DFT results

| crystal | symmetry | system | method | remark | result |
|---|---|---|---|---|---|
| F5InKLi | No. 15 | - | hybrid DFT (HSE06) | - | calculated bandgap 7.44 eV |
| stannite CoCu2Se4Sn | - | Ge_{Sn} defect, 1-in-4 replacement | DFT-PBEsol | doubtful | total spin magnetic moment of the cell 0.157 μB; maximum site-projected spin moment 1.840 μB |
| WSe2 | P-6m2 | at 4 GPa | r²SCAN+D3(BJ) | - | electron effective mass m* 0.50 mₑ |
| amorphous Hf85Lu9Si6 oxynitride with 50% N | - | - | r²SCAN+rVV10 | a learned potential made the glass | harmonic vibrational heat capacity per unit mass at 500 K 0.294 J/(g K); harmonic vibrational heat capacity per unit mass at 600 K 0.305 J/(g K) |